{"compound": "Ag7AuSn2Sb2 (silver gold tin antimonide)", "space_group": "Fmm2, #42", "method": "DFT (PBEsol)", "volume of the conventional unit cell [Å³]": 962.6, "number of formula units Z": 4, "volume per atom [Å³]": 20.05}
{"compound": "WNi3 intermetallic", "space_group": "P2_1/m, #11", "method": "MACE-MPA-0 (machine-learned potential)", "volume of the conventional unit cell [Å³]": 192.2, "number of formula units Z": 4}
{"compound": "Sr2TiSnO6 (strontium titanium tin oxide)", "space_group": "Pmm2, #25", "method": "DFT (PBE)", "volume of the conventional unit cell [Å³]": 131.8, "number of formula units Z": 1}
{"compound": "TiAl3 intermetallic", "space_group": "P4/mmm, #123", "method": "DFT (PBEsol)", "volume of the conventional unit cell (Z = 1) [Å³]": 64.48, "volume per atom [Å³]": 16.12}
{"compound": "MgAl2GeO6", "space_group": "R-3", "method": "r2SCAN meta-GGA", "volume of the conventional unit cell (hexagonal axes) [Å³]": 544.8, "number of atoms in the cell": 60}
{"compound": "mu-Ni6Nb7", "method": "DFT (PBE)", "volume of the conventional unit cell (hexagonal axes, 39 atoms) [Å³]": 566.2, "volume per atom [Å³]": 14.52}
{"compound": "CsRbCd2As2", "space_group": "P4mm", "method": "r²SCAN+SOC", "volume of the conventional unit cell [Å³]": 185.7, "number of formula units Z": 1}
{"compound": "Sr2AgBi intermetallic", "space_group": "Fm-3m, #225", "method": "DFT (PBEsol)", "volume of the conventional unit cell (Z = 4) [Å³]": 497.7, "volume per atom [Å³]": 31.11}
{"compound": "Au8GeSb2", "space_group": "C2/m, #12", "method": "r2SCAN meta-GGA", "volume of the conventional unit cell [Å³]": 442.2, "number of formula units Z": 2}
{"compound": "BaZn2GeGa", "space_group": "I4mm, #107", "method": "DFT-LDA", "volume of the conventional unit cell (Z = 2) [Å³]": 202.6, "volume per atom [Å³]": 20.26}
{"compound": "Mg2Si", "space_group": "Fm-3m", "method": "r²SCAN+D3(BJ)", "volume of the conventional unit cell [Å³]": 250.3, "number of formula units Z": 4, "volume per atom [Å³]": 20.85}
{"compound": "zincblende LiBr", "method": "MACE-MPA-0 (machine-learned potential)", "volume of the conventional unit cell [Å³]": 209.3, "number of formula units Z": 4}
{"compound": "YRu2Ga2B (yttrium ruthenium gallium boride)", "space_group": "P4/mmm, #123", "method": "r2SCAN meta-GGA", "volume of the conventional unit cell (6 atoms) [Å³]": 93.55}
{"compound": "FeTi3O8 (iron titanium oxide)", "space_group": "Immm, #71", "method": "r²SCAN+U", "volume of the conventional unit cell (Z = 2) [Å³]": 249.1}
{"compound": "WRu8 intermetallic", "space_group": "I4/mmm, #139", "method": "GFN1-xTB (tight binding)", "volume of the conventional unit cell (Z = 2) [Å³]": 259.3}
{"compound": "Na2RaSiS4", "space_group": "I-42m, #121", "method": "PET-MAD-S 1.6 (machine-learned potential)", "volume of the conventional unit cell (Z = 2) [Å³]": 413.1, "volume per atom [Å³]": 25.82}